Simulation summary

## Cr3(PO4)2 in P21/c
r2SCAN+U results
energy above the convex hull: 41 meV/atom
density: 3.75 g/cm3

## C₁₃H₁₆AuCl₃N₂ in P1̄, no. 2
r2SCAN+rVV10 results
energy above the convex hull: 220 meV/atom
crystal binding energy relative to isolated atoms: 4.55 eV per atom
density: 2.27 g/cm3
ΔE_f with SOC: -0.122 eV per atom

## Cu₃VTe₃Se in R3m, no. 160
r²SCAN results
energy above the convex hull: 2 meV/atom
crystal binding energy relative to isolated atoms: 3.58 eV per atom
density: 5.90 g/cm3
ΔE_f with SOC: -0.364 eV per atom

## BaAl in R3̄m, no. 166
r2SCAN+rVV10 results
energy above the convex hull: 28 meV/atom
crystal binding energy relative to isolated atoms: 3.23 eV per atom
density: 3.26 g/cm3
experiment: BaAl (phase not stated): density = 3.924 g/cm³ (X-ray density)